Computed values

DFT-r2SCAN run on Ga4ZnAu3Ca2 [P-4m2] finished: ΔE_hull = 8 meV/atom, E_coh = 3.29 eV atom⁻¹, DOS at the Fermi level = 0.40 per eV per atom, γ_band = 9.4 mJ/(mol K²), density = 8.49 g/cm³, SOC-corrected formation energy = -0.584 eV atom⁻¹
r²SCAN+U run on GaFeMnO4 [Imma] finished: constant-volume heat capacity at 50 K = 14.0 J/(mol K), constant-volume heat capacity at 100 K = 49.0 J/(mol K), constant-volume heat capacity at 200 K = 106.4 J/(mol K), constant-volume heat capacity at 298 K = 135.1 J/(mol K), constant-volume heat capacity at 600 K = 163.1 J/(mol K), constant-volume heat capacity at 1000 K = 170.1 J/(mol K)